{"formula": "orthorhombic Zr2O3 (zirconium sesquioxide)", "sg": "No. 62", "xc": "r²SCAN+rVV10", "volume of the unit cell [Å³]": 221.6, "number of atoms in the cell": 20}
{"formula": "rhombohedral Al7As4Sb3", "sg": "No. 160", "xc": "DFT (LDA)", "volume of the unit cell (hexagonal axes, 42 atoms) [Å³]": 1044}